Simulation summary

Compound, Symmetry, Case, Method, Remark, ΔE_sub [eV]
PtAg3, Pm-3m, "Au-on-Ag substitution (AuAg), on 1 of 24 sublattice sites", r2SCAN+SOC, doubtful: it includes the strain energy of another functional's geometry, -0.13
Cu2SbTe3, Cc, "Co substituting for Cu (site 1 of 2), 1 in 12", r2SCAN+rVV10, doubtful: it includes the strain energy of another functional's geometry, 0.64